First-principles data

HSE06 with spin–orbit coupling predicts that a Si0.65625Ge0.34375/Si0.28125Ge0.71875 heterostructure, (001) orientation, at the in-plane lattice constant of Si0.5Ge0.5 has an electron barrier from the first layer into the second of 0.277 eV, a hole barrier from the first layer into the second of -0.322 eV, a computed first layer's gap of 0.916 eV and a computed second layer's gap of 0.870 eV.

HSE06 with spin–orbit coupling gives Al0.8125Ga0.1875N/Al0.5Ga0.5N on GaN(0001) an electron barrier from the first layer into the second of -0.415 eV, a computed first layer's gap of 4.669 eV and a computed second layer's gap of 4.121 eV.

HSE06 with spin–orbit coupling predicts that CdSe/Zn0.8125Mg0.1875Te on GaSb(001) has an electron barrier from the first layer into the second of 1.372 eV, a hole barrier from the first layer into the second of -0.682 eV, a computed first layer's gap of 1.388 eV and a computed second layer's gap of 2.077 eV.

HSE06 with spin–orbit coupling gives a Ge/Si0.875Ge0.125 heterostructure, (001) orientation, at the in-plane lattice constant of Si0.25Ge0.75 an electron barrier from the first layer into the second of -0.632 eV, a hole barrier from the first layer into the second of 0.590 eV, a computed first layer's gap of 0.704 eV and a computed second layer's gap of 0.662 eV.

a dielectric-dependent hybrid with spin–orbit coupling gives an YAl0.5Sc0.5O3/KNb0.5Sb0.5O3 heterostructure, (001) orientation, at the in-plane lattice constant of Ba0.5Pb0.5GeO3 (remark: this method failed a lab check: barrier for electrons) an electron barrier from the first layer into the second of -2.046 eV.

a dielectric-dependent hybrid with spin–orbit coupling gives a β-Ga2O3/β-Al0.25Ga1.75O3 heterostructure, (−201) orientation, at the in-plane lattice constant of β-Al0.25In0.25Ga1.5O3 an electron barrier from the first layer into the second of 0.169 eV, a computed first layer's gap of 4.891 eV and a computed second layer's gap of 5.054 eV.

a dielectric-dependent hybrid with spin–orbit coupling gives a CaSnO3/AgNbO3 heterostructure, (001) orientation, at the in-plane lattice constant of LaAl0.5Sc0.5O3 (remark: this method failed a lab check: barrier for electrons) an electron barrier from the first layer into the second of -1.30 eV.

HSE06 with spin–orbit coupling gives an AlN/Al0.5Ga0.5N heterostructure, (10−10) orientation, at the in-plane lattice constant of Al0.5Ga0.5N an electron barrier from the first layer into the second of -0.678 eV, a computed first layer's gap of 5.472 eV and a computed second layer's gap of 4.316 eV.